First-principles data

[r²SCAN] β-Si3N4 (space group P63/m), vacancy of Si next to interstitial O (remark: v_Si–O_i(+2) can rearrange into a lower defect; v_Si–O_i(0) can rearrange into a lower defect; v_Si–O_i can rearrange into a lower defect): transition level (+2/0) above E_v = 0.12 eV
[BEEF-vdW] Pt2ZrTiS4Se4 (space group C2/m): mean atomic volume = 23 Å3/atom